DFT results

At the isotropic Eliashberg theory in r2SCAN level, COTi2 [R-3m, rhombohedral] (spin-orbit: if heavy) shows a r2SCAN superconducting transition temperature from isotropic Eliashberg theory including any spin-orbit correction of 1.3 K. At the isotropic Eliashberg theory in r2SCAN level, SSc5Se4 [R-3m, rhombohedral] (spin-orbit: if heavy) shows a r2SCAN superconducting transition temperature from isotropic Eliashberg theory including any spin-orbit correction of 1.2 K.